DFT results

compound, method, minimum interfacial distance [Å], interface dipole potential [eV]
TiAl₃(112)/GaPO₄(101̄0) stack, r2SCAN+rVV10, 1.89, 0.26